At the r2SCAN level, rock-salt InAs (space group Fm-3m) shows a cell volume V of 183.8 Å³ and a number of formula units Z of 4. According to GFN1-xTB (tight binding), beta-Ga2O3 (space group C2/m) has a cell volume V (Z = 4) of 223.7 Å³. At the SCAN level, Sc₃GaN₃As (space group P3m1) shows a cell volume V (8 atoms) of 129.4 Å³. At the PBEsol level, Sn₂CuAg (space group Pmm2) shows a cell volume V of 83.34 Å³ and a number of formula units Z of 1.